DFT results

YMg9Pd2 (I41/amd) was studied in r²SCAN, where its interband part of Im ε(ω) at a photon energy of 3 eV equals 9.2 and its interband part of Im ε(ω) at a photon energy of 5 eV equals 2.6. Within r²SCAN, a substitutionally disordered alloy of ScVxP1−xO4 (x = 0.75) (I4_1/amd, #141) is found to have a mean first-shell distance R for V–O pairs of 1.70 Å and a mean first-shell distance R for P–O pairs of 1.54 Å. Within HSE06+SOC, electrons as charge carriers in Ag2AsPSe4 (P1, #1) is found to have a peak relaxation-time-normalized power factor at 300 K with S at least 100 μV K⁻¹ in absolute value of 15 ×10¹⁰ W/(m K² s). Rb3CaCu2F9 (P-3m1, #164) was studied in HSE06, where its largest unsigned sphere-projected magnetic moment among copper sites equals 0.86 μB.